{"compound": "YAgTe2", "space_group": "P-3m1", "method": "MACE-MPA-0 (machine-learned potential)", "volume of the conventional unit cell (Z = 1) [Å³]": 115.9, "volume per atom [Å³]": 28.98}
{"compound": "Ga2O3", "space_group": "P63/mmc", "method": "LDA+U", "volume of the conventional unit cell [Å³]": 100.0, "number of formula units Z": 2}
{"compound": "NbPdS3", "space_group": "P2/m", "method": "r2SCAN+rVV10", "volume of the conventional unit cell (Z = 4) [Å³]": 380.4}
{"compound": "Ni3AgCu2Al8", "space_group": "Pm", "method": "HSE06", "volume of the conventional unit cell (Z = 1) [Å³]": 193.8, "volume per atom [Å³]": 13.85}
{"compound": "CeGaSbO6", "space_group": "P-31c", "method": "r²SCAN", "volume of the conventional unit cell [Å³]": 225.2, "number of atoms in the cell": 18}
{"compound": "Ti4C3", "space_group": "C2/m", "method": "r²SCAN", "volume of the conventional unit cell [Å³]": 161.4, "number of atoms in the cell": 14}
{"compound": "Ca8Mn15GeSb16", "space_group": "Cm", "method": "r2SCAN+rVV10", "volume of the conventional unit cell [Å³]": 2086, "number of formula units Z": 2, "volume per atom [Å³]": 26.08}
{"compound": "LiAlI4 (lithium tetraiodoaluminate)", "space_group": "P-42c", "method": "r2SCAN+rVV10", "volume of the conventional unit cell (Z = 2) [Å³]": 462.0}
{"compound": "WMo4", "space_group": "I4/mmm", "method": "MACE-MPA-0 (machine-learned potential)", "volume of the conventional unit cell [Å³]": 160.8, "number of formula units Z": 2}
{"compound": "TiSI", "space_group": "Pmmn", "method": "r2SCAN+rVV10", "volume of the conventional unit cell (6 atoms) [Å³]": 150.1}
{"compound": "GaAl3As4", "space_group": "P-43m", "method": "r²SCAN", "volume of the conventional unit cell [Å³]": 182.9, "number of formula units Z": 1}
{"compound": "CaPdRhP2", "space_group": "I-4m2", "method": "SG4", "volume of the conventional unit cell [Å³]": 156.5, "number of atoms in the cell": 10}